Computed values

Task: estimate the r2SCAN with HSE06 band edges result for Si vacancy in Mg2Si (Fm-3m) (remark: further charges may be stable).
Answer: double donor level (+/2+) above E<sub>v</sub> 0.53 eV, double donor level (+/2+) below E<sub>c</sub> 0.04 eV, donor level (0/+) above E<sub>v</sub> 0.55 eV and donor level (0/+) below E<sub>c</sub> 0.01 eV

Task: estimate the r2SCAN result for GdHg (Pm-3m).
Answer: Gd 5d partial density of states at the Fermi level per eV per Gd atom 0.95, Gd 4f partial density of states at the Fermi level per eV per Gd atom 0.045 and Hg 5d partial density of states at the Fermi level per eV per Hg atom 0.023

Q: What does SevenNet-0 (machine-learned potential) give for YPd2Bi (Pm-3m)?
A: The bulk modulus B<sub>0</sub> is 88 GPa.

Task: estimate the r2SCAN result for Ca<sub>4</sub>N<sub>4</sub>Ta (P-1).
Answer: mean phonon frequency ⟨ω⟩ for Ca atoms 209 1/cm, mean phonon frequency ⟨ω⟩ for Ta atoms 179 1/cm and mean phonon frequency ⟨ω⟩ for N atoms 439 1/cm

Q: What does r2SCAN+rVV10 give for the (01-12) surface plane of In<sub>4</sub>MgMnSe<sub>8</sub> (R3m) (terminated by half a plane of Mg over Se and, on the other side, terminated by half a plane of Mg over 2 Se)?
A: The γ<sub>avg</sub> is 0.56 J/m2 and the average of the principal surface stresses (mean of both faces, tension positive) is 0.9 N/m.

Task: estimate the r2SCAN result for MgTi2O2(PO4)2 (P21/c).
Answer: α<sub>e</sub> 5.38, Fröhlich coupling constant α for holes 4.62, binding energy of the hole polaron 452 meV and average LO phonon energy 91 meV

Q: What does r2SCAN+rVV10 give for Cs4Rb3NaCl8 (R-3m)?
A: The average Cs Bader charge is 0.85 e, the average Rb Bader charge is 0.85 e, the average Na Bader charge is 0.91 e and the average Cl Bader charge is -0.86 e.

Task: estimate the r2SCAN+U result for CrMoO<sub>7</sub>V (P-1) (at T = 600 K).
Answer: frequency ω at which the normalized cumulative κ<sub>L</sub> reaches 90% 395 1/cm

Task: estimate the PBEsol result for InGaAsBi (I212121) (remark: metallic, and in good metals electrons carry most of the heat; the lattice part leaves out scattering by electrons, so may be too high).
Answer: minimum optical phonon frequency ω<sub>min</sub> at the Γ point (imaginary modes negative) 34.77 1/cm, lattice thermal conductivity at room temperature, averaged over x, y and z 3.531 W/(m·K) and orientation-averaged phonon thermal conductivity at room temperature for isotopically pure material 3.535 W/(m·K)

Q: What does r2SCAN give for Cu<sub>6</sub>La<sub>7</sub>O<sub>21</sub>Rh (R-3)?
A: The theoretical density is 7.28 g/cm³, the energy above the convex hull of competing phases is 5 meV atom⁻¹ and the atomisation energy per atom is 5.59 eV atom⁻¹.

Q: What does r2SCAN give for zirconium yttrium oxynitride glass (Zr<sub>0.54</sub>Y<sub>0.46</sub>O<sub>1.64</sub>N<sub>0.086</sub>) (remark: a learned potential made the glass)?
A: The DC dielectric constant is 20.643.

Q: What does r2SCAN give for HgPb<sub>2</sub>Se<sub>6</sub>Sn<sub>3</sub> (C2/m) (remark: doubtful: the gap is so narrow that the bands may be inverted)?
A: The electron band mass is 0.16 m_e.